First-principles data

derived from diffusion Monte Carlo on cohesion (with LDA's fixed nodes) and from the RPA on formation and cohesion (on r2SCAN's orbitals) predicts that AlI3 in C2/m has a RPA underestimation of the cohesive energy of 0.18 eV/atom.
derived from diffusion Monte Carlo on cohesion (with LDA's fixed nodes) and from the RPA on formation and cohesion (on r2SCAN's orbitals) gives Sr3MgO4 in Amm2 a RPA underestimation of the cohesive energy of 0.15 eV/atom.
derived from diffusion Monte Carlo on cohesion (with LDA's fixed nodes) and from the RPA on formation and cohesion (on r2SCAN's orbitals) predicts that CaAlO(BO₃) in Ccc2, No. 37 has a RPA underestimation of the cohesive energy of 0.30 eV/atom.
derived from diffusion Monte Carlo on cohesion (with LDA's fixed nodes) and from the RPA on formation and cohesion (on r2SCAN's orbitals) predicts that CaSbO2I in P21/m has a RPA underestimation of the cohesive energy of 0.24 eV/atom.
derived from diffusion Monte Carlo on cohesion (with LDA's fixed nodes) and from the RPA on formation and cohesion (on r2SCAN's orbitals) predicts that B2AsP in I-42d has a RPA underestimation of the cohesive energy of 0.25 eV/atom.